Computed values

Task: estimate the r2SCAN result for the Ca–vacancy complex (Ca_Ga–V_Ga) in gallium(III) nitride (remark: the host may rearrange around Ca_Ga–v_Ga(-1); Ca_Ga–v_Ga can rearrange into a lower defect).
Answer: transition level above valence band (-1/-3) 1.59 eV

Task: estimate the PBEsol+DMFT result for Heusler AlCo2Nb.
Answer: largest lasting moment of a d shell in the paramagnet 0.567 μB, largest instantaneous moment of a d shell 1.709 μB and mass enhancement of the quasiparticles 2.069

Q: What does r2SCAN with HSE06 band edges give for a Fe atom occupying a Sn lattice site (Fe_Sn) in wurtzstannite copper zinc tin sulfide (under the most favorable growth conditions for the defect)?
A: The formation energy with Fermi level in mid gap is 0.55 eV.

Task: estimate the r2SCAN with HSE06 band edges result for the S self-interstitial (S_i) in orthorhombic calcium hafnium sulfide (Pnma) (remark: further charges may be stable).
Answer: transition level above valence band (+4/+2) 0.05 eV, transition level below conduction band (+4/+2) 2.29 eV, transition level above valence band (+2/0) 0.39 eV, transition level below conduction band (+2/0) 1.95 eV, transition level above valence band (0/-2) 2.05 eV and transition level below conduction band (0/-2) 0.29 eV